DFT results

- Eu2ZnCu3Ga4 [Cm]: GGA-PBEsol cell volume V 706.2 Å³, number of atoms in the cell 40
- tetragonal CsGeBrCl<sub>2</sub> [P4/mmm]: PET-OMat-S (machine-learned potential) cell volume V (Z = 1) 161.1 Å³